First-principles data

* R-3m PtCoO2(01-12) on F-43m BAs(110): r2SCAN+rVV10 (remark: this method failed a lab check: work of separation) work of interfacial separation 1.57 J/m²
* SnPbSSe [Pmm2]: hybrid DFT (HSE06) calculated minimum vertical band gap 1.075 eV
* ordered KGa0.5Al0.5Se2 [I-4]: r2SCAN+rVV10 conduction-band density-of-states effective mass 0.30 mₑ, CB effective density of states at 300 K 4.2e+18 cm^-3, gap to the next-higher conduction band 1.19 eV, hole effective mass 0.80 mₑ, effective hole mass for density of states calculations 0.80 mₑ, effective density of states for holes at T = 300 K 1.8e+19 cm^-3
* tetragonal NbAs(001)/fcc Cu(110) stack, lattice match 3: r2SCAN+rVV10 minimum atom–atom distance between film and substrate 2.51 Å
* amorphous lanthanum tantalum tellurium oxide (La/(La+Ta+Te) = 0.22, Ta/(La+Ta+Te) = 0.22): DFT (r2SCAN) (remark: a learned potential made the glass) static relative permittivity ε_r 20.883
* Mg2OSe [Pmmn], (010) facet, Mg2OSe-terminated, with Mg2OSe beneath: DFT (r2SCAN) surface energy γ 0.99 J/m²
* InAgFr2F6 [Fm-3m]: HSEsol formation enthalpy -2.46 eV atom⁻¹
* AmLaO4 [R-3m]: DFT (r2SCAN) unscreened intraband plasma energy 1.54 eV, minimum principal-axis bare plasma energy ħω_p,min 0.32 eV, energy of the lowest plasmon mode 13.95 eV, solar absorptance of an opaque sample 77 %, daylight transmittance of a 10 nm film 70 %, width of the hyperbolic frequency range 0.00 eV
* SnAgCuY2 [Amm2], at 4 GPa: r2SCAN+SOC near-Fermi-level density of states (DOS, window half-width ≈ 0.2 eV) 0.664 states/eV per atom
* PtS2 [Pbca]: r2SCAN+rVV10 shifted to the HSE06 gap refractive index for 589 nm light polarised parallel to the a-axis 3.56, index of refraction for b-polarized light (589 nm) 3.49, c-axis refractive index at 589 nm 2.55
* Bi2Ge3Te6 [R3m]: HSE06+SOC σ_aa/τ at zero doping and T = 300 K 11 ×10¹⁸ per Ω m s, σ_aa/τ at zero doping and T = 600 K 19 ×10¹⁸ per Ω m s, σ_aa/τ at zero doping and T = 900 K 27 ×10¹⁸ per Ω m s
* Pd2PtCo3, (100) slab, about 11 Å thick (on the ordered crystal's own axes): hybrid DFT (HSE06) work function 4.59 eV